Compound, Space group, System, Method, Remark, Result
MgBa2F6, "I4/mmm, #139", electron transport, r²SCAN+SOC, -, maximum power factor per unit relaxation time (PF/τ) for Seebeck magnitudes ≥ 100 μV/K at 600 K 10 ×10¹⁰ W/(m K² s); maximum power factor per unit relaxation time (PF/τ) for Seebeck magnitudes ≥ 100 μV/K at 900 K 21 ×10¹⁰ W/(m K² s)
nickel disilicide, "Fm-3m, #225", "(111) plane strained biaxially by +3.6%, remaining dimensions unchanged", hybrid DFT (HSE06), -, lowest ω_opt(Γ) (< 0 if imaginary) 255.8 cm⁻¹
Co2La4Sr, "P-1, #2", -, DFT (r2SCAN), -, atomic volume 34.4 Å3/atom
half-Heusler IrTiAs, "F-43m, #216", -, hybrid DFT (HSE06), -, high-frequency dielectric constant ε∞ 15.2; index of refraction (n) 3.90; optical birefringence 0.000; sub-bandgap reflectance 0.350; electronic polarizability volume 10.1 Å³ per formula unit
AgCoV4, "P4/mmm, #123", fixed Ti4CoAg cell, SevenNet-l3i5 (machine-learned potential), without LO-TO splitting, highest Γ-point phonon frequency 222 cm⁻¹
Zn10ScBa, "Pmmm, #47", -, DFT (r2SCAN), -, color coordinate L* 82; a* coordinate in CIELAB color space -1; b* (CIELAB color) 0.00; chroma (C*ab) 1
B45C37H18 glass (mass density 2.397 g cm⁻³), -, -, r²SCAN+rVV10, a learned potential made the glass; the glass is under strong stress, "vibrational specific heat (harmonic, T = 100 K) 0.150 J g⁻¹ K⁻¹; vibrational specific heat (harmonic, T = 150 K) 0.347 J g⁻¹ K⁻¹; vibrational specific heat (harmonic, T = 200 K) 0.573 J g⁻¹ K⁻¹; vibrational specific heat (harmonic, T = 250 K) 0.801 J g⁻¹ K⁻¹; vibrational specific heat (harmonic, T = 300 K) 1.02 J g⁻¹ K⁻¹; vibrational specific heat (harmonic, T = 400 K) 1.38 J g⁻¹ K⁻¹"
FeCO3, C2/c, -, GW (G₀W₀@HSE06), -, theoretical electronic band gap 5.21 eV
InPdRuMg, "F-43m, #216", -1.6% (111) biaxial strain, PET-OMAD-S (machine-learned potential), -, lowest ω_opt(Γ) (< 0 if imaginary) 153.3 cm⁻¹
Y2SiTe, "R-3m, #166", -, hybrid DFT (HSE06), -, theoretical SOC-corrected band gap 0.00 eV
Al8Cu2PtNiEu4, "Cm, #8", -, hybrid DFT (HSE06), -, net spin moment 1.84 μB per atom
MgKRbO2, "I4mm, #107", -, DFT (PBEsol), -, elastic tensor component C11 39.97 GPa; elastic tensor component C12 13.16 GPa; elastic tensor component C13 24.70 GPa; elastic tensor component C33 80.29 GPa; elastic tensor component C44 -4.68 GPa
Rh5Ta4Sb5, "I-4, #82", "(312) surface, terminated by Sb (out of RhSb) over Ta2Rh3Sb (out of Ta4Rh4Sb4) and RhSb, from the bulk band edges", DFT (r2SCAN), -, E_vac − E_CBM 3.57 eV
In3Tl3GeBr8, "R-3m, #166", -, r²SCAN+rVV10, -, NN Ge–Br separation 2.85 Å; NN In–Br separation 3.25 Å; NN Tl–Br separation 3.28 Å
C16H16N2O5Zn, "P-1, #2", -, r²SCAN+rVV10, -, principal component of the electric field gradient at the zinc site -3.76 ×10²¹ V/m²; quadrupole asymmetry parameter for zinc 0.79; Zn quadrupolar coupling magnitude 11.1 MHz; highest NQR transition frequency for Zn 3.04 MHz
MoZr5Si4, "P4/m, #83", -, PET-OMAD-S (machine-learned potential), -, bulk modulus B 139 GPa